Calculated properties

DFT-r2SCAN predicts that IrTiV₂ [Ama2, No. 40] has a cell volume V (Z = 4) of 225.4 Å³ and a volume per atom of 14.08 Å³.
SevenNet-0+D3(BJ) (machine-learned potential) gives ordered Ga₀.₅Al₀.₅Sb₀.₇₅As₀.₂₅ [Cm, No. 8] a cell volume V (16 atoms) of 436.5 Å³ and a volume per atom of 27.28 Å³.
DFT-r2SCAN gives B₂NbTi [Pm, No. 6] a cell volume V of 43.98 Å³ and a number of formula units Z of 1.
DFT-r2SCAN gives Co₂GaNb₂Sb [P4̄m2, No. 115] a cell volume V of 98.22 Å³, a number of formula units Z of 1 and a volume per atom of 16.37 Å³.